DFT results

compound; space group; method; result
Sc2Co2Si; C2/c; r2SCAN; "minimum Co–Co interatomic distance 2.26 Å; shortest Co–Si distance 2.35 Å; shortest Sc–Co distance 2.67 Å"
ZnMnGa4S8; C2; r2SCAN; "shortest Ga–S distance 2.28 Å; shortest Zn–S distance 2.35 Å; shortest Mn–S distance 2.40 Å"